Simulation summary

When TiVAl (C2/m) is calculated with DFT-r2SCAN, the formation energy relative to the convex hull is 44 meV/atom, the atomization energy per atom is 4.61 eV per atom, the N(EF) is 0.50 per eV per atom, the Sommerfeld parameter γ from the bare DOS at EF is 3.51 mJ/(mol K²) and the mass density is 4.44 g/cm^3.

When AgGe4La2Pd3 (P-4m2) is calculated with DFT-r2SCAN, the formation energy relative to the convex hull is 17 meV/atom, the atomization energy per atom is 4.63 eV per atom, the N(EF) is 0.43 per eV per atom, the Sommerfeld parameter γ from the bare DOS at EF is 10.1 mJ/(mol K²) and the mass density is 8.34 g/cm^3.

When B2LaRu (Cmcm) is calculated with DFT-r2SCAN, the formation energy relative to the convex hull is 120 meV/atom, the atomization energy per atom is 6.11 eV per atom, the N(EF) is 0.43 per eV per atom, the Sommerfeld parameter γ from the bare DOS at EF is 4.00 mJ/(mol K²) and the mass density is 7.53 g/cm^3.

We ran DFT-r2SCAN on Al4Ge2Mg2Rh (I4/mmm) and found that its formation energy relative to the convex hull is 24 meV/atom, its atomization energy per atom is 3.86 eV per atom, its N(EF) is 0.14 per eV per atom, its Sommerfeld parameter γ from the bare DOS at EF is 2.97 mJ/(mol K²) and its mass density is 4.20 g/cm^3.

We ran DFT-r2SCAN on Ba3InZn10 (Immm) and found that its formation energy relative to the convex hull is 113 meV/atom, its atomization energy per atom is 1.85 eV per atom, its N(EF) is 0.40 per eV per atom, its Sommerfeld parameter γ from the bare DOS at EF is 13.3 mJ/(mol K²) and its mass density is 6.24 g/cm^3.

When PtRhY2 (P4/mmm) is calculated with DFT-r2SCAN, the formation energy relative to the convex hull is 37 meV/atom, the atomization energy per atom is 5.92 eV per atom, the N(EF) is 0.53 per eV per atom, the Sommerfeld parameter γ from the bare DOS at EF is 5.00 mJ/(mol K²), the mass density is 9.62 g/cm^3 and the formation energy E_f calculated with spin–orbit coupling (SOC) is -1.055 eV per atom.

We ran DFT-r2SCAN on Cu2GeSe4 (I-42m) and found that its formation energy relative to the convex hull is 67 meV/atom, its atomization energy per atom is 3.33 eV per atom, its N(EF) is 0.80 per eV per atom, its Sommerfeld parameter γ from the bare DOS at EF is 13.23 mJ/(mol K²) and its mass density is 5.42 g/cm^3.

We ran DFT-r2SCAN on Ru5Sc4Ta (P4/mmm) and found that its formation energy relative to the convex hull is 18 meV/atom, its atomization energy per atom is 6.18 eV per atom, its N(EF) is 0.49 per eV per atom, its Sommerfeld parameter γ from the bare DOS at EF is 11.6 mJ/(mol K²), its mass density is 8.90 g/cm^3 and its formation energy E_f calculated with spin–orbit coupling (SOC) is -0.624 eV per atom.